First-principles data

Cd4CsAs3 (#123) by r2SCAN+rVV10 (remark: without LO-TO splitting) → highest Γ-point phonon frequency 187 1/cm
vanadium diselenide/1L-MoSi2N4 junction by r2SCAN+rVV10 → unrelaxed interfacial cleavage energy 0.306 J/m², interfacial spacing 3.38 angstrom, contact work function 5.23 eV, vacuum level change (sheet-covered minus bare surface) -0.171 eV
diamond-cubic Ge (#227), substitutional hafnium dopant by r2SCAN, against HSE06's band edges → EA − EV 0.71 eV, deepest defect level measured from the nearest band edge 0.05 eV
Ag4IClBr2 (#82) by WC → directional harmonic mean hole mass ⟨1/mh*⟩⁻¹ 0.493 m_e
hexagonal MgB2 by G₀W₀@r2SCAN → G0W0 electron lifetime at 2 eV 6.9 fs, G0W0 electron inelastic mean free path at 2 eV 9.4 nm, G0W0 electron inelastic mean free path at 5 eV 2.6 nm, hot-hole lifetime at 2 eV (G0W0) 4.5 fs, G0W0 hole inelastic mean free path at 2 eV 3.9 nm
HfTiSe6 (Pm) by r2SCAN+D3(BJ) → lowest zone-centre optic mode frequency (negative when imaginary) 36.74 1/cm
HfB12 (#225), (0 0 1) facet, 7.3 Å slab by LDA → surface energy σ 4.18 J/m²
Al5InSc6 (#71) by r²SCAN → ωp 3.19 eV, rms electron group velocity at EF 4.42 ×10⁵ m/s, ρ0λ product 23.4 ×10⁻¹⁶ Ω m², lowest plasma frequency ωp 3.12 eV, maximum plasma frequency 3.24 eV, resistivity scaling figure of merit ρλ for the best axis 22.9 ×10⁻¹⁶ Ω m²
Rb4U3SnS12 (Im-3m) by r2SCAN shifted to the HSE06 gap+SOC → static refractive index n(0) 3.70, optical dielectric constant 13.7, index of refraction at 589 nm 2.70, direct-transition absorption onset at α = 1 × 10⁴ cm⁻¹ 0.81 eV, calculated excess of the optical onset over the energy gap 0.08 eV, direct-transition absorption onset at α = 10 × 10⁴ cm⁻¹ 0.96 eV
C16H8Cl2Cu2N4O2 (#2) by r2SCAN+SOC (remark: The undoped crystal's own electrons and holes change the coefficient by 10 μV/K or more up to 10¹⁹ per cm³ at 300 K, up to 10²⁰ at 600 K and up to 10²¹ at 900 K, and the second set's often at heavier doping and lower temperature too. Those values hang on the gap, and on giving electrons and holes the same relaxation time. r2SCAN usually makes a gap too narrow. HSE06 gives these bands a gap of 0.80 eV; The holes are so heavy that they may hop rather than move in bands, which the calculation assumes) → Seebeck coefficient at zero doping and 600 K with 1/τ(E) ∝ DOS(E) 146 uV/K, Seebeck coefficient at zero doping and 900 K with 1/τ(E) ∝ DOS(E) 169 uV/K
orthorhombic PdSe2 (#61) by r2SCAN+rVV10 → interband transition threshold 0.77 eV, solar absorptance of an opaque sample 57 %, fraction of daylight transmitted by a 10-nm-thick film 30 %, spectral width of the hyperbolic regime 0.00 eV, mean imaginary part of the interband dielectric function from 800 to 2500 nm 4.4
amorphous TeO2, C on O's site, mean over sites by HSE06 (remark: this method failed its lab check; a learned potential made the glass) → (2+/0) transition level above the valence band 2.03 eV, (2+/0) transition level below the conduction band 1.89 eV, (0/2-) transition level above the valence band 2.42 eV, (0/2-) transition level below the conduction band 1.51 eV